Computed values

monoclinic Cd<sub>2</sub>Sn<sub>2</sub>SbP<sub>3</sub> [No. 5] was studied in strained cells' levels (r2SCAN, without spin-orbit coupling), where its conduction-band deformation potential equals 5.5 eV.